Calculated properties

We ran DFT-LDA on the Ag-Pt compound Ag4Pt (R-3m) and found that its heat of formation is 0.0 eV per atom. We ran r2SCAN meta-GGA on the Sc-Pd-Al compound ScPd2Al3 (P6/mmm) and found that its heat of formation is -0.8 eV per atom. When the Cr-Fe-Co-Al compound CrFeCo4Al2 (R-3m) is calculated with r2SCAN+rVV10 (remark: doubtful: it includes the strain energy of another functional's geometry), the heat of formation is -0.3 eV per atom. When CaRuAs (calcium ruthenium arsenide) (P-6m2) is calculated with MS2 (remark: doubtful: it includes the strain energy of another functional's geometry), the heat of formation is -0.4 eV per atom. When the Ti-Fe-In compound TiFe2In (P4/mmm) is calculated with RPA@PBEsol (remark: doubtful: it includes the strain energy of another functional's geometry), the heat of formation is 0.0 eV per atom. We ran r2SCAN+rVV10 on RbAuPo (Pmma) and found that its heat of formation is -0.6 eV per atom. We ran DFT (PBEsol) on YHfSb (yttrium hafnium antimonide) (P4/nmm) and found that its heat of formation is -0.8 eV per atom. When Hf2NiSi2 (hafnium nickel silicide) (C2/m) is calculated with r2SCAN meta-GGA, the heat of formation is -0.9 eV per atom. When Cs2PdSe8 (cesium palladium selenide) (I4_1/acd) is calculated with revPBE+D3, the heat of formation is -0.4 eV per atom. When the Au-In-Sn compound Au3InSn2 (P4mm) is calculated with vdW-DF-C09 (remark: doubtful: it includes the strain energy of another functional's geometry), the heat of formation is -0.1 eV per atom. We ran r2SCAN+rVV10 on Fr5O6At (C2/m) and found that its heat of formation is -1.2 eV per atom. We ran SCAN on SrAg2Te2 (strontium silver telluride) (P-3m1) (remark: doubtful: it includes the strain energy of another functional's geometry) and found that its heat of formation is -0.8 eV per atom. When ZrTiSe2Te2 (P3m1) is calculated with HSE06+D3(BJ), the heat of formation is -1.2 eV per atom. When Ba2Sn2As2P (C2/m) is calculated with r2SCAN+rVV10, the heat of formation is -0.8 eV per atom. We ran r2SCAN meta-GGA on Pd13Al2 (P-1) and found that its heat of formation is -0.4 eV per atom. We ran r2SCAN+U on Cs3TlPu2Cl9 (C2/m) and found that its heat of formation is -2.2 eV per atom.